{"formula": "tetragonal FrKTl2Cl8", "sg": "I-4", "xc": "r2SCAN+rVV10", "energy above the hull (EAH) [meV/atom]": 40, "crystal density [g/cm^3]": 3.98, "ΔE_f with SOC [eV per atom]": -1.397}
{"formula": "triclinic Na2LiTiCl6", "sg": "P1", "xc": "r2SCAN+U", "energy above the hull (EAH) [meV/atom]": 13, "crystal density [g/cm^3]": 2.31}
{"formula": "rhombohedral Tl3VF6", "sg": "R-3m", "xc": "r2SCAN+U", "energy above the hull (EAH) [meV/atom]": 3, "crystal density [g/cm^3]": 6.68, "ΔE_f with SOC [eV per atom]": -2.408}
{"formula": "FeAuI4", "sg": "I-4", "xc": "r2SCAN+U+rVV10", "energy above the hull (EAH) [meV/atom]": 104, "crystal density [g/cm^3]": 5.76, "ΔE_f with SOC [eV per atom]": -0.116}
{"formula": "AgZnPdF6", "sg": "C2/c", "xc": "r²SCAN", "energy above the hull (EAH) [meV/atom]": 53, "crystal binding energy relative to isolated atoms [eV per atom]": 3.29, "crystal density [g/cm^3]": 5.16}
{"formula": "triclinic C13H17NO4", "sg": "P-1", "xc": "r2SCAN+rVV10", "energy above the hull (EAH) [meV/atom]": 157, "crystal binding energy relative to isolated atoms [eV per atom]": 4.77, "crystal density [g/cm^3]": 1.37}
{"formula": "Ba2CuCr2F14", "sg": "C2/c", "xc": "r2SCAN+U", "energy above the hull (EAH) [meV/atom]": 41, "crystal density [g/cm^3]": 4.38}
{"formula": "monoclinic Ag3Cu2PuO6", "sg": "C2/m", "xc": "r²SCAN", "energy above the hull (EAH) [meV/atom]": 62, "crystal binding energy relative to isolated atoms [eV per atom]": 4.23, "crystal density [g/cm^3]": 7.98, "ΔE_f with SOC [eV per atom]": -1.197}
{"formula": "Ba3Bi6MgSe13", "sg": "P21/m", "xc": "r2SCAN+rVV10", "energy above the hull (EAH) [meV/atom]": 0.0, "crystal binding energy relative to isolated atoms [eV per atom]": 3.64, "crystal density [g/cm^3]": 6.73, "ΔE_f with SOC [eV per atom]": -1.013}
{"formula": "triclinic C6H4AgN3O3", "sg": "P-1", "xc": "r2SCAN+rVV10", "energy above the hull (EAH) [meV/atom]": 225, "crystal binding energy relative to isolated atoms [eV per atom]": 5.12, "crystal density [g/cm^3]": 2.79}
{"formula": "triclinic C10H14Cl2CoN2O2", "sg": "P-1", "xc": "r2SCAN+rVV10", "energy above the hull (EAH) [meV/atom]": 167, "crystal binding energy relative to isolated atoms [eV per atom]": 4.61, "crystal density [g/cm^3]": 1.81}
{"formula": "monoclinic CaVP2O7", "sg": "P21/c", "xc": "r2SCAN+U", "energy above the hull (EAH) [meV/atom]": 22, "crystal density [g/cm^3]": 3.35}
{"formula": "K3Ce3ZrS8", "sg": "R-3m", "xc": "r2SCAN+rVV10", "energy above the hull (EAH) [meV/atom]": 24, "crystal binding energy relative to isolated atoms [eV per atom]": 5.16, "crystal density [g/cm^3]": 3.43}
{"formula": "CdZnGe2P4", "sg": "I-4", "xc": "r²SCAN", "energy above the hull (EAH) [meV/atom]": 12, "crystal binding energy relative to isolated atoms [eV per atom]": 3.20, "crystal density [g/cm^3]": 4.38}
{"formula": "hexagonal K2ZrSi3O9", "sg": "P63/m", "xc": "r²SCAN", "energy above the hull (EAH) [meV/atom]": 0.0, "crystal binding energy relative to isolated atoms [eV per atom]": 6.19, "crystal density [g/cm^3]": 3.10, "experiment": "density = 3.1 g/cm³ (wadeite)"}
{"formula": "trigonal Sr4Ni3O9", "sg": "P321", "xc": "r2SCAN+U", "energy above the hull (EAH) [meV/atom]": 0.0, "crystal density [g/cm^3]": 5.55}